DFT results

CrSiS3 [No. 148] / r²SCAN+rVV10 / B_0 43 GPa
barium selenite (BaSeO3) [No. 161] / r2SCAN / magnetic moment per atom 0.00 μB/atom
Sr2Rh2P [No. 15] / r2SCAN / Fermi-level density of states 0.10 per eV per atom
Na2MgCrH6 [P4/mmm] / r2SCAN / width of the hyperbolic region 1.44 eV / average interband dielectric loss factor ε″ over the 800–2500 nm band 1.4
La3Pd2Ag4 [No. 12] / r2SCAN / ω_p 3.34 eV / root-mean-square Fermi velocity 4.09 ×10⁵ m/s / ρ_0 × λ 19.3 ×10⁻¹⁶ Ω m² / ω_p,min 3.03 eV / largest principal plasma frequency 3.71 eV / best-axis ρλ 16.0 ×10⁻¹⁶ Ω m²
LaAg3Se3 [No. 148] / r²SCAN+rVV10 / occupied Se 4p band centre relative to the VBM -2.56 eV
Ni3Pt [Pnma] / r2SCAN / C44 82.3 GPa / C55 76.4 GPa / C66 81.5 GPa
La3PdSi3 [No. 44] / r2SCAN / modulus of elasticity in shear 31.4 GPa / Young's modulus 82.3 GPa / Poisson ratio (ν) 0.31 / crystallographic density D_x 5.88 g cm⁻³ / K 72.6 GPa / universal elastic anisotropy index 0.31